First-principles data

Task: estimate the r2SCAN+rVV10 result for KGd2CuSe4 (space group Cmcm).
Answer: C_V,m at 50 K 82.4 J/(mol K), C_V,m at 100 K 150.4 J/(mol K), C_V,m at 200 K 184.8 J/(mol K), C_V,m at 298 K 192.8 J/(mol K), C_V,m at 600 K 197.6 J/(mol K) and C_V,m at 1000 K 199.2 J/(mol K)

Q: What does r2SCAN give for orthorhombic Mo3PdN (space group Cmmm)?
A: The distance to the convex hull is 90 meV per atom, the E_coh is 5.32 eV per atom, the density of states at the Fermi level is 0.59 per eV per atom, the γ_band is 6.90 mJ/(mol K²) and the density is 10.1 g/cm³.

Task: estimate the r2SCAN+rVV10 result for cubic AuBiSb (space group P213).
Answer: distance to the convex hull 0.0 meV per atom, E_coh 3.08 eV per atom, density of states at the Fermi level 0.45 per eV per atom, γ_band 3.18 mJ/(mol K²), density 11.07 g/cm³ and SOC-corrected formation energy -0.023 eV per atom

Task: estimate the r2SCAN+rVV10 result for monoclinic Rb2Pd3P2 (space group C2).
Answer: distance to the convex hull 0.0 meV per atom, E_coh 3.67 eV per atom, density of states at the Fermi level 0.42 per eV per atom, γ_band 6.86 mJ/(mol K²) and density 5.21 g/cm³

Task: estimate the r2SCAN result for tetragonal MgIn (space group P4/mmm).
Answer: C_V,m at 50 K 21.8 J/(mol K), C_V,m at 100 K 37.4 J/(mol K), C_V,m at 200 K 46.0 J/(mol K), C_V,m at 298 K 48.0 J/(mol K), C_V,m at 600 K 49.4 J/(mol K) and C_V,m at 1000 K 49.8 J/(mol K)

Q: What does PBEsol+DMFT give for monoclinic Pd2AuCu2 (space group C2/m)?
A: The electronic specific heat coefficient C_el/T is 3.195 mJ/(mol K²).

Task: estimate the a learned potential, quasi-harmonic to first order, at constant pressure, without any electrons' part, on a structure that the potential relaxed and DFT didn't result for cubic titanium(IV) carbide (TiC).
Answer: molar heat capacity C_p at 300 K using a machine-learning force field 33.8 J/(mol K)
Measurements on it find a heat capacity of 8.04 cal/(mol K) (293 K).

Task: estimate the r2SCAN result for tetragonal La2YMg (space group P4mm).
Answer: distance to the convex hull 16 meV per atom, E_coh 3.48 eV per atom, density of states at the Fermi level 0.88 per eV per atom, γ_band 8.28 mJ/(mol K²) and density 4.84 g/cm³

Q: What does r2SCAN+rVV10 give for tetragonal La4NiBi2 (space group I4/mmm)?
A: The distance to the convex hull is 68 meV per atom, the E_coh is 4.64 eV per atom, the density of states at the Fermi level is 0.84 per eV per atom, the γ_band is 13.79 mJ/(mol K²), the density is 7.52 g/cm³ and the SOC-corrected formation energy is -0.774 eV per atom.

Task: estimate the r2SCAN result for monoclinic Y4Sc3Pd2 (space group C2/m).
Answer: distance to the convex hull 80 meV per atom, E_coh 4.44 eV per atom, density of states at the Fermi level 1.13 per eV per atom, γ_band 23.94 mJ/(mol K²) and density 4.92 g/cm³

Q: What does r2SCAN+U give for triclinic RbPu3O9 (space group P-1)?
A: The distance to the convex hull is 164 meV per atom, the density of states at the Fermi level is 0.06 per eV per atom, the γ_band is 1.9 mJ/(mol K²), the density is 6.89 g/cm³ and the density of states at the Fermi level with spin-orbit coupling is 0.07 per eV per atom.

Q: What does r2SCAN give for hexagonal V2GaN (space group P63/mmc)?
A: The distance to the convex hull is 7 meV per atom, the E_coh is 5.11 eV per atom, the density of states at the Fermi level is 0.68 per eV per atom, the γ_band is 6.40 mJ/(mol K²) and the density is 6.61 g/cm³.